Task: estimate the DFT (PBEsol) result for Pt3CoSc4 (Pmm2, #25).
Answer: net moment m per formula unit 0.19 Bohr magnetons

Task: estimate the DFT (PBE) result for potassium tetrafluoroaurate (KAuF4) (I4/mcm, #140).
Answer: net moment m per formula unit 0.00 Bohr magnetons

Q: What does HSE06 hybrid DFT give for cubic magnesium hexafluorozirconate?
A: The net moment m per formula unit is 0.00 Bohr magnetons.

Task: estimate the r2SCAN meta-GGA result for Ruddlesden-Popper barium orthostannate (I4/mmm, #139).
Answer: net moment m per formula unit 0.00 Bohr magnetons

Task: estimate the SCAN result for Ru2MnAs (Fm-3m, #225) (remark: other calculations of this phase find no net moment).
Answer: net moment m per formula unit 3.97 Bohr magnetons

Q: What does vdW-DF3-opt2 give for IrTiP (F-43m, #216)?
A: The net moment m per formula unit is 0.00 Bohr magnetons.

Task: estimate the HSE06+D3 result for BiNaGeTe3 (P3m1, #156).
Answer: net moment m per formula unit 0.00 Bohr magnetons

Q: What does HSE06 hybrid DFT give for In10Al2Fe9 (C2, #5) (remark: another spin order may be lower)?
A: The net moment m per formula unit is 22.40 Bohr magnetons.

Task: estimate the r2SCAN meta-GGA result for MgCs2F4 (Pnma, #62).
Answer: net moment m per formula unit 0.00 Bohr magnetons

Task: estimate the r2SCAN+rVV10 result for boron oxyfluoride (BOF) (Pmc2_1, #26).
Answer: net moment m per formula unit 0.00 Bohr magnetons

Q: What does DFT (PBE) give for Au3Cs2S2F (R-3m, #166)?
A: The net moment m per formula unit is 0.00 Bohr magnetons.

Q: What does r2SCAN meta-GGA give for eta-Co3W3C?
A: The net moment m per formula unit is 4.99 Bohr magnetons.